Computed values

YScPdZn (space group P4mm) was studied in r²SCAN, where its optical dielectric constant (real part, 633 nm) equals -5.5 and its imaginary part of the dielectric function at 633 nm equals 10.